Simulation summary

θ-aluminium oxide, interstitial zirconium (Zr_i) diffusion, 4+ charge state by HSE06 hybrid DFT (remark: r2SCAN's barrier changed by +0.51 eV from the smaller supercell to the larger, so it may not be converged in the cell's size; In r2SCAN a form with the displaced host atom further from the guest, or the host further rearranged, lies up to 0.3 eV below the lowest compact form) => migration barrier along [0 1 0] 1.96 eV
rhombohedral lanthanum aluminum oxide, interstitial nitrogen (N_i) diffusion, 1- charge state by r2SCAN meta-GGA => migration barrier for 3D diffusion 1.17 eV
ordered zinc-blende Si0.5Ge0.5, interstitial copper (Cu_i) diffusion, 1+ charge state by r2SCAN meta-GGA (remark: The lowest form's or the saddle's largest moves, in the smaller cell and then in HSE06, add up to over 0.8 Å, so HSE06's value is less sure) => migration barrier for 3D diffusion 0.18 eV
zinc-blende boron arsenide, interstitial titanium (Ti_i) diffusion, neutral charge state, unpaired electrons: 2 by HSE06 hybrid DFT => migration barrier for 3D diffusion 2.96 eV
bulk 2H-tungsten diselenide, interstitial hydrogen (H_i) diffusion, 1+ charge state by RPA+ on r²SCAN's orbitals (remark: this method missed its lab check) => energy barrier for diffusion within the (0 0 1) plane 1.02 eV
InGaZnO4, Ag migration by the interstitial mechanism, ordered crystalline, charge +2, unpaired electrons: 1 by RPA+ on r²SCAN's orbitals (remark: In r2SCAN a form with the displaced host atom further from the guest, or the host further rearranged, lies up to 0.2 eV below the lowest compact form; r2SCAN's gap at that k-point is only 0.42 eV in one structure, and the RPA is unsure at small gaps; this method missed its lab check) => migration barrier along [0 1 0] 0.66 eV
monoclinic hafnium dioxide, interstitial arsenic (As_i) diffusion, 3+ charge state by r2SCAN meta-GGA => migration barrier along [1 0 1] 3.31 eV, activation barrier for 3D migration (upper bound) 3.48 eV
bixbyite yttrium(III) oxide, oxygen-vacancy-assisted migration of oxygen-site nitrogen, 1+ charge state by RPA+ on HSE06's orbitals (remark: this method missed its lab check) => activation energy for 3D migration 1.58 eV
GaP, W migration by the interstitial mechanism, zinc-blende, charge 0 by RPA+ on r²SCAN's orbitals (remark: If the spin changes on the way, to 2 unpaired electrons, the barrier in r2SCAN in the smaller cell could be as low as 2.00 eV; If the spin changes on the way, to 4 unpaired electrons, the barrier in r2SCAN could be as low as 1.76 eV; If the spin changes on the way, to 4 unpaired electrons, the barrier in HSE06 could be as low as 1.84 eV) => activation energy for 3D migration 2.38 eV
bixbyite scandium(III) oxide, interstitial zirconium (Zr_i) diffusion, 2+ charge state by HSE06 hybrid DFT => migration barrier for 3D diffusion 1.73 eV
C, Ge migration by the interstitial mechanism, diamond-cubic, charge +2 by CCSD(T) embedded in RPA+ => activation energy for 3D migration 5.01 eV
bulk 2H-molybdenum(IV) sulfide, interstitial sodium (Na_i) diffusion, 1+ charge state by RPA+ on r²SCAN's orbitals (remark: r2SCAN's barrier changed by -0.16 eV from the smaller supercell to the larger, so it may not be converged in the cell's size; this method missed its lab check) => energy barrier for diffusion within the (0 0 1) plane 1.18 eV
tetragonal strontium titanium oxide, oxygen-vacancy-assisted migration of oxygen-site sulfur, 2+ charge state by r2SCAN meta-GGA (remark: this method missed its lab check) => activation energy for 3D migration 0.97 eV
orthorhombic yttrium trifluoride, interstitial beryllium (Be_i) diffusion, 2+ charge state by r2SCAN meta-GGA => migration barrier along [0 1 0] 0.83 eV, activation barrier for 3D migration (upper bound) 1.34 eV